Simulation summary

hybrid DFT (HSE06) predicts that the point defect N_O in monoclinic rubidium dihydrogen phosphite in No. 14 (crystallographic site 4e, x/a = 0.33, y/b = 0.13, z/c = 0.76) (remark: further charges may be stable) has a (3+/1+) CTL above the VBM of 0.74 eV, a (3+/1+) CTL below the CBM of 7.36 eV, a (1+/1−) CTL above the VBM of 3.59 eV and a (1+/1−) CTL below the CBM of 4.51 eV.